DFT results

Fr4KLiGa2F12 in R-3m was studied in HSE06 hybrid DFT, where its calculated band gap equals 8.12 eV. Within r2SCAN meta-GGA, NbCrB in Pnma is found to have a reflectance (450 nm) of 53 %, a reflectance (550 nm) of 55 %, a reflectance (633 nm) of 54 % and a reflectance (650 nm) of 55 %. Ca$_{2}$Ag$_{2}$Al in Immm, No. 71 was studied in HSE12s, where its density of states within about 0.2 eV of the Fermi level equals 0.388 states/eV per atom. HfCoB$_{4}$ in Pbam, No. 55 was studied in r2SCAN meta-GGA, where its states at the Fermi level equals 0.30 per eV per atom. Within r2SCAN meta-GGA, CaLaON in Pbcm, No. 57 is found to have an energy above hull of 106 meV/atom, a cohesive energy of 5.68 eV/atom and a density of 4.60 g/cm³. Pnma Sb2S3(100) on R-3m CaCN2(01-12) was studied in r²SCAN+rVV10 with HSE06 band edges, where its valence offset (film less substrate) equals 0.342 eV and its conduction offset (film less substrate) equals -2.73 eV. Within r2SCAN meta-GGA, MgHf$_{4}$GaC$_{2}$ in P-6m2, No. 187 is found to have a colour CIELAB (L*) of 71, a colour CIELAB (a*) of 3, a colour CIELAB (b*) of 3 and a colour CIELAB (C*) of 4. Mobile holes (h⁺) in SnNb$_{3}$S$_{6}$ in P6$_{3}$/mcm, No. 193 was studied in HSE06 + SOC, where its Seebeck coefficient at 600 K (doping 1e+18 per cm³) equals 21 μV/K, its Seebeck coefficient at 600 K (doping 1e+19 per cm³) equals 21 μV/K, its Seebeck coefficient at 600 K (doping 1e+20 per cm³) equals 20 μV/K and its Seebeck coefficient at 600 K (doping 1e+21 per cm³) equals 17 μV/K. CoNi$_{2}$ in Pm, No. 6 was studied in r2SCAN meta-GGA, where its calculated band gap equals 0.00 eV. Within r²SCAN+rVV10, Hf$_{2}$TiS$_{6}$ in C2/m, No. 12 (at T = 300 K) is found to have a lattice thermal conductivity (a) of 2.5 W/(m K), a lattice thermal conductivity (b) of 5.9 W/(m K) and a lattice thermal conductivity (c) of 3.6 W/(m K). Within HSE06 hybrid DFT, Hg on Mg's site in MgHg3S4 in P-43m (remark: further charges may be stable) is found to have a transition level above valence band (+2/0) of 0.19 eV and a transition level below conduction band (+2/0) of 1.17 eV. Within SG4, BaMg$_{5}$P$_{4}$ in P-3m1, No. 164 is found to have a lowest optical phonon at the zone centre (negative if imaginary) of 75.88 cm⁻¹, a mean electronic relative permittivity of 9.361 and a long-wavelength refractive index (mean over directions) of 3.060. Within r2SCAN meta-GGA, ScRhPtAu in Pmmm, No. 47 is found to have a field gradient Vzz (Sc) of -0.68 ×10²¹ V/m², a field gradient's asymmetry (Sc) of 0.20, a quadrupole coupling size (Sc) of 3.59 MHz, a highest NQR line (Sc) of 0.767 MHz and a field gradient Vzz (Rh) of -3.47 ×10²¹ V/m². TiNb$_{6}$C$_{2}$N$_{5}$ in Imm2, No. 44 was studied in HSE06 hybrid DFT, where its density of states within about 0.4 eV of the Fermi level equals 0.344 states/eV per atom. Within DFT-LDA, ordered Cd$_{0.2}$Hg$_{0.8}$Se$_{0.6}$S$_{0.4}$ in P1, No. 1 (remark: doubtful: it includes the strain energy of another functional's geometry) is found to have a formation energy of -0.31 eV/atom. Within r2SCAN meta-GGA, Ca3Dy2UN6 in C2/m (remark: 4f levels left out) is found to have an energy above hull of 0.0 meV/atom and a density of 7.20 g/cm³. Within r²SCAN+rVV10, ordered In$_{0.5}$Ga$_{0.25}$Al$_{0.25}$S in I-4, No. 82 is found to have an energy above hull of 147 meV/atom, a cohesive energy of 3.77 eV/atom and a density of 3.92 g/cm³. Within r2SCAN meta-GGA, Ti$_{2}$PtAl in F-43m, No. 216 is found to have a net spin moment (with spin-orbit coupling) of 3.00 μB per formula unit. Within r²SCAN+rVV10, Cs2AgBiI6 in Fm-3m is found to have an electron density of states mass of 0.56 m_e, an effective density of conduction states at 300 K of 1e+19 per cm³, a distance to the next conduction band of 2.29 eV, a hole mass of 0.38 m_e, a hole density of states mass of 1.1 m_e and an effective density of valence states at 300 K of 2.8e+19 per cm³. ordered CaTe$_{0.2}$Se$_{0.8}$ in I4/m, No. 87 was studied in r²SCAN+rVV10, where its electron density of states mass equals 0.92 m_e, its effective density of conduction states at 300 K equals 2.2e+19 per cm³, its distance to the next conduction band equals 0.54 eV, its hole mass equals 0.73 m_e, its hole density of states mass equals 1.2 m_e and its effective density of valence states at 300 K equals 3.4e+19 per cm³. Ag2AuPSe4 in I-4 was studied in r²SCAN+rVV10, where its gap slope with pressure equals 34.7 meV/GPa, its calculated gap slope with log volume equals -2.06 eV, its calculated least direct gap slope with log volume equals -2.02 eV and its hydrostatic bulk modulus equals 59.5 GPa. Within r2SCAN meta-GGA, ScNbCo4 in F-43m is found to have a log moment slope with log volume of 1.79 and a hydrostatic bulk modulus of 173 GPa. Ti2Ag2Cu2InAl in P-4m2 was studied in DFT (PBEsol), where its formation energy equals -0.12 eV/atom. Cs2Ag2Cd in R-3m was studied in r²SCAN+rVV10, where its magnetisation equals 0.015 T and its spin polarisation at Fermi level equals 4 %. Within r²SCAN+rVV10, Pnnm CaCl2(010) on F-43m GaAs(100) is found to have a work of separation of 0.366 J/m², a shortest distance across of 2.55 Å and an interface dipole of 0.555 eV. Scandium-site silicon paired with oxygen-site nitrogen (SiSc–NO) in bixbyite Sc$_{2}$O$_{3}$ was studied in HSE06 hybrid DFT, where its binding energy (positive if they attract) (Fermi level at mid-gap) equals 0.76 eV, its binding energy (positive if they attract) (Fermi level at the conduction band's bottom) equals 0.49 eV and its binding energy (positive if they attract) (between neutral defects) equals 3.93 eV. Sb4O5Br2 in P21/c was studied in r2SCAN meta-GGA, where its mean Bader basin volume (Sb) equals 21.1 Å³, its mean Bader basin volume (O) equals 15.0 Å³ and its mean Bader basin volume (Br) equals 36.9 Å³. MgIr6Al5 in Immm was studied in r2SCAN meta-GGA, where its resistivity times mean free path along worst axis equals 23.1 ×10⁻¹⁶ Ω m². CuFeCrO$_{3}$ in P-1, No. 2 was studied in r²SCAN+U, where its largest atomic moment equals 3.31 μB, its magnetisation equals 0.00 T and its lead of parallel spins over the best other order equals -39 meV per magnetic atom. Within r²SCAN+rVV10, the La(0001) [P6$_{3}$/mmc]/HfO$_{2}$(10-1) [P2$_{1}$/c] interface (remark: this method failed a lab check: work of separation) is found to have a work of separation of 1.74 J/m². Within r2SCAN meta-GGA, GeRu$_{2}$O$_{5}$ in C2/c, No. 15 is found to have a largest atomic moment of 0.63 μB and a magnetisation of 0.28 T. Ag$_{4}$TeO$_{5}$(001) surface in I4/m, No. 87 (5.9 Å thin film) was studied in r²SCAN+SOC, where its surface electron affinity equals 5.04 eV.